{"compound": "NiIrSi(111) surface", "space_group": "F-43m", "method": "the study of adsorption in HSE06 (starting from r2SCAN's structures)", "E_ads(H) from HSE06 [eV]": -0.56, "CO adsorption energy (HSE06) [eV]": -1.775, "atomic hydrogen adsorption energy minus CO adsorption energy with the HSE06 hybrid functional [eV]": 1.22}
{"compound": "chalcopyrite BeSiP2(110) surface", "system": "slab: large", "method": "the study of adsorption in HSE06 (starting from r2SCAN's structures)", "E_ads(H) from HSE06 [eV]": -0.33}